triclinic ruthenium tetraphosphide, (11-2)-oriented surface, P-terminated, with P, 2 P, P, P and 3 Ru beneath by DFT (r2SCAN) → half the trace of the surface stress tensor (tensile positive) 0.6 N/m
LaPdSb2 (P4/nmm, no. 129), (101)-oriented surface, Sb-terminated, with PdSb beneath by r2SCAN+rVV10 → half the trace of the surface stress tensor (tensile positive) 0.9 N/m
EuSn3 (Pm-3m), (111) surface, ending in EuSn3 over EuSn3 by DFT (r2SCAN) → half the trace of the surface stress tensor (tensile positive) 0.5 N/m
SmAgAs2 (P4/nmm, no. 129), (112)-oriented surface, As-terminated, with Sm beneath by DFT (r2SCAN) → half the trace of the surface stress tensor (tensile positive) 1.3 N/m
Y2MnS4 (Cmc2_1, no. 36), (130)-oriented surface, S-terminated, with Y and S beneath by DFT (r2SCAN) → half the trace of the surface stress tensor (tensile positive) 1.2 N/m
La2NiAl4Ge2 (I4/mmm, no. 139), (001)-oriented surface, La-terminated, with Ge beneath by DFT (r2SCAN) → half the trace of the surface stress tensor (tensile positive) -0.4 N/m
wurtzite-stannite copper zinc germanium sulfide (Pmn2_1, no. 31), (110)-oriented surface, ZnS-terminated, with CuS beneath by DFT (r2SCAN) → half the trace of the surface stress tensor (tensile positive) -0.2 N/m